DFT results

| crystal | symmetry | method | result |
|---|---|---|---|
| Cd2Zn3Se3Te2 | R3m | r²SCAN | unit cell volume (hexagonal axes) 824.4 Å³; number of atoms in the cell 30 |
| Zr3TiO8 | I-42m | rigid-ion Morse (force field) | unit cell volume 268.8 Å³; number of formula units Z 2; volume per atom 11.20 Å³ |
| AgAsO3 | C2/m | r²SCAN | unit cell volume (20 atoms) 243.7 Å³ |
| TiMnAu4 | Cmmm | HSE | unit cell volume 203.0 Å³; number of formula units Z 2 |
| ZrCo2 | Fd-3m | SevenNet-0 (machine-learned potential) | unit cell volume (Z = 8) 332.3 Å³; volume per atom 13.85 Å³ |
| Co2RhNi3Zn6 | Immm | MACE-MPA-0 (machine-learned potential) | unit cell volume (24 atoms) 298.9 Å³ |
| CsAgHfF6 | P312 | DFT-LDA | unit cell volume 178.5 Å³; number of formula units Z 1 |
| Ba2HfReN5 | Cmcm | r²SCAN | unit cell volume (36 atoms) 600.1 Å³; volume per atom 16.67 Å³ |
| SiSn | Cm | r²SCAN | unit cell volume 536.1 Å³; number of formula units Z 10; volume per atom 26.81 Å³ |
| Na2PdF4 | P21/c | r2SCAN+rVV10 | unit cell volume (Z = 2) 183.3 Å³ |
| Hf9Re4As | P63/mmc | r²SCAN | unit cell volume 551.3 Å³; number of atoms in the cell 28 |
| BeZnSiGeAs4 | I-4 | WC | unit cell volume 329.3 Å³; number of atoms in the cell 16 |
| S | C2/m | DFT-LDA | unit cell volume 342.0 Å³; number of atoms in the cell 16 |
| Li4DySc3Se8 | R-3m | r²SCAN | unit cell volume (hexagonal axes, 48 atoms) 1020 Å³ |
| WMoO4 | Cmmm | r²SCAN | unit cell volume 131.6 Å³; number of formula units Z 2 |
| Sn4Ge2S3Te3 | P2/m | GGA-PBEsol | unit cell volume 314.3 Å³; number of formula units Z 1 |